{"formula": "Rb2PoBr6", "sg": "Fm-3m, No. 225", "xc": "r2SCAN+rVV10", "crystal density [g/cm^3]": 4.52, "energy relative to competing phases [meV/atom]": -92, "cohesive energy per atom [eV atom⁻¹]": 2.70}
{"formula": "VSbO4", "sg": "Cc, No. 9", "xc": "r2SCAN+rVV10", "min ω_opt(Γ) [cm-1]": 74, "highest zone-centre phonon wavenumber with the longitudinal-optical (LO) correction [cm-1]": 935, "mean wavenumber of the polar vibrational modes [cm-1]": 118}
{"formula": "TaMoSe4", "case": "As replacing Se (next to 1 Mo and 2 Ta) in a sheet, substituted fraction x = 1/24", "xc": "optB88-vdW", "remark": "doubtful: it includes the strain energy of another functional's geometry", "energy of substitution [eV]": 1.7}
{"formula": "Na3SBr", "sg": "R3c, No. 161", "xc": "PBEsol", "theoretical bandgap energy [eV]": 2.4}
{"formula": "FeGa4N5", "sg": "Cmc21, No. 36", "xc": "r2SCAN+rVV10", "enthalpy of formation [eV atom⁻¹]": -0.6}
{"formula": "K3VO4", "sg": "I-42m, No. 121", "xc": "r²SCAN", "hydrostatic piezoelectric coefficient d_h [pC/N]": 0.0, "maximum shear piezoelectric coefficient [pC/N]": 60.5, "k²_max (thickness-shear mode) [%]": 27.9}
{"formula": "ThFe3Co2", "sg": "P6/mmm", "xc": "r²SCAN", "maximum local magnetic moment [μ_B]": 2.79, "volume magnetization μ_0M [T]": 1.31, "magnitude of the spin polarization at the Fermi level [%]": 60, "energy of the lowest non-ferromagnetic order relative to the ferromagnetic state [meV per magnetic atom]": 113}
{"formula": "Zr2NBr2", "sg": "P-3m1, No. 164", "case": "wavelength: 633, thickness: 10", "xc": "r2SCAN+rVV10", "smallest eigenvalue of the plasma frequency tensor [eV]": 0.55, "lowest plasmon excitation energy [eV]": 20.20, "quasi-static Q_LSPR (−ε_1/ε_2) at 633 nm": 0.00}
{"formula": "Li3Au", "sg": "Fm-3m", "case": "-1.5% uniaxial strain along [001]", "xc": "r²SCAN", "remark": "doubtful: the differences between the cells may be largely numerical noise or rounding", "mean ρ_0 × λ over crystal directions [10⁻¹⁶ Ω m²]": 12.30, "basal-plane resistivity scaling figure of merit (ρ_0λ) [10⁻¹⁶ Ω m²]": 12.29, "ρλ along the c-axis [10⁻¹⁶ Ω m²]": 12.33}
{"formula": "KGa(CO3)2", "sg": "R-3, No. 148", "xc": "r²SCAN", "enthalpy of formation [eV atom⁻¹]": -1.8}
{"formula": "ZrCoP", "sg": "Pnma", "case": "(210) surface", "xc": "learned potential, on a structure that it relaxed and DFT didn't", "N adsorption energy from a machine-learned potential (structure relaxed with the same potential) [eV]": -0.29}
{"formula": "YPd2Si", "sg": "Pnma, No. 62", "xc": "r²SCAN", "crystal density [g/cm^3]": 7.81, "cohesive energy per atom [eV atom⁻¹]": 5.25, "N(E_F) [per eV per atom]": 0.355}